Simulation summary

Task: estimate the hybrid DFT (HSE06) result for SrCa2TeSe2 (space group Cm).
Answer: calculated density 4.206 g/cm3, mean nearest-neighbor separation 3.052 Å, a-axis lattice constant 22.77 Å, lattice parameter b 4.382 Å, lattice parameter c 7.611 Å and lattice angle β of the conventional cell 109.5 degrees

Q: What does DFT (r2SCAN) give for HfPd2Au4 (space group No. 12)?
A: The cell volume per atom is 17.0 Å3/atom.

Task: estimate the r2SCAN+rVV10 result for a configurationally random alloy of PbxLa1−xS (x = 0.733) (space group No. 225) (remark: The cell didn't keep the structure that is given, since its atoms lie 0.37 Å (rms) from their sites and it was strained by 5%, so its values are those of a distorted form).
Answer: mean bond length d_av(Pb–S) 3.09 Å and mean bond length d_av(La–S) 2.92 Å

Task: estimate the hybrid DFT (HSE06) result for RbLaGe(CN2)4 (space group No. 82).
Answer: calculated energy gap 5.04 eV

Task: estimate the DFT (r2SCAN) result for FeN (iron mononitride) (space group No. 216).
Answer: calculated energy gap 0.13 eV

Task: estimate the DFT (r2SCAN) result for the (100) facet of Cu2CdGeTe2S2 (space group No. 5).
Answer: specific surface energy 0.30 J m⁻²

Task: estimate the DFT (r2SCAN) result for YbPt2Si2 (space group I4/mmm).
Answer: unscreened Drude plasma energy 4.65 eV, lowest bare plasma energy over all polarisations 4.17 eV, energy of the lowest plasmon mode 18.43 eV, quasi-static Q_LSPR (−ε_1/ε_2) at 633 nm 0.63, percentage of solar radiation absorbed by an opaque slab 38 % and visible transmittance T_vis at a film thickness of 10 nm 41 %

Q: What does DFT (r2SCAN) give for YPt8Sb2 (space group No. 12)?
A: The CIELAB lightness is 79, the CIELAB a* (+ red, − green) is 1, the CIELAB yellow-blue coordinate b* is 4 and the metric chroma C*_ab is 4.

Q: What does r2SCAN+rVV10 give for Rb2PtSb2 (space group Cmcm)?
A: The shortest Pt–Sb bond length is 2.66 Å, the shortest Rb–Pt bond length is 3.32 Å and the shortest Rb–Sb bond length is 3.65 Å.

Q: What does r2SCAN+rVV10 with HSE06 band edges give for the point defect Li_Cd in ordered Mg0.5Cd0.5Te (space group No. 115) (remark: further charges may be stable)?
A: The (0/−) CTL above the VBM is 0.36 eV and the (0/−) CTL below the CBM is 2.01 eV.

Task: estimate the DFT (r2SCAN) result for Pd12Cu6Se (space group No. 148).
Answer: ΔE_f -0.06 eV/atom

Q: What does DFT (r2SCAN) give for CoNiIrGa (space group F-43m)?
A: The real part of the relative permittivity at 633 nm is -10 and the imaginary relative permittivity (2nk) at 633 nm is 20.